First-principles data

a learned potential gives amorphous SiMgO$_{x}$ (Si:Mg = 94:6) a density of 2.216 g/cm³, a number density of 66.626 atoms/nm³ and a mean coordination of the cations of 4.024.

DFT-r2SCAN gives Na$_{3}$Sc$_{2}$Pb$_{3}$ intermetallic in P6$_{3}$/mcm, hexagonal a bulk modulus of 36 GPa.

DFT-PBEsol gives Hf2Pd3Si4 in P-3m1 a reflectance at 589 nm of 52.29 %, a refractive index at 589 nm of 3.797, an extinction coefficient at 589 nm of 2.970, a refractive index at 193 nm of 1.881 and an extinction coefficient at 193 nm of 2.198.

DFT-r2SCAN gives YbCdPb intermetallic in P$\bar{6}$2m, hexagonal an absorption of a small sphere in water (400 to 700 nm) of 11 μm²/μm³ and an absorption of a small sphere in water (700 to 1350 nm) of 2.9 μm²/μm³.

DFT-r2SCAN predicts that NbInB$_{2}$O$_{6}$ in Pmn2$_{1}$, orthorhombic (remark: signs depend on the cell's orientation) has a Pockels coefficient (r51) of -12.5 pm/V, a Pockels coefficient (r33) of -4.74 pm/V, a Pockels coefficient (r42) of -1.68 pm/V, a Pockels coefficient (r23) of 1.15 pm/V and a Pockels coefficient (r13) of -0.68 pm/V.

r2SCAN+rVV10 predicts that Ge$_{4}$Te$_{3}$Se(010) in P2/c, monoclinic (Te-terminated, with Se beneath) has a tensile surface stress averaged over directions of 0.5 N/m.

r2SCAN + spin-orbit coupling predicts that electrons in Cu2ZnSnTe2Se2 in C2 (remark: The undoped crystal's own electrons and holes change the coefficient by 10 μV/K or more up to 10¹⁹ per cm³ at 300 K, up to 10¹⁹ at 600 K and up to 10²⁰ at 900 K, and the second set's often at heavier doping and lower temperature too. Those values hang on the gap, and on giving electrons and holes the same relaxation time. r2SCAN usually makes a gap too narrow. HSE06 gives these bands a gap of 0.50 eV) has a highest power factor over relaxation time (300 K) of 4.5 ×10¹⁰ W/(m K² s), a highest power factor over relaxation time (600 K) of 12 ×10¹⁰ W/(m K² s) and a highest power factor over relaxation time (900 K) of 20 ×10¹⁰ W/(m K² s).

r2SCAN + spin-orbit coupling gives Ca2CuZn2P3 in P63/mmc (remark: The undoped crystal's own electrons and holes change the coefficient by 10 μV/K or more up to 10¹⁹ per cm³ at 600 K and up to 10¹⁹ at 900 K, and the second set's often at heavier doping and lower temperature too. Those values hang on the gap, and on giving electrons and holes the same relaxation time. r2SCAN usually makes a gap too narrow. HSE06 gives these bands a gap of 0.88 eV) a undoped Seebeck coefficient (a, 300 K) of 347 μV/K, a undoped Seebeck coefficient (a, 600 K) of 152 μV/K and a undoped Seebeck coefficient (a, 900 K) of 97 μV/K.